Task: estimate the r2SCAN+rVV10 result for a (012) slab of V₂Bi₃Br₄ (P1̄) (remark: perhaps lowered by a distortion).
Answer: specific surface energy 0.42 J m⁻²

Task: estimate the HSE06 result for AgY₂NaS₄ (Imma).
Answer: calculated minimum direct band gap 3.22 eV and calculated band-gap energy (incl. SOC) 2.73 eV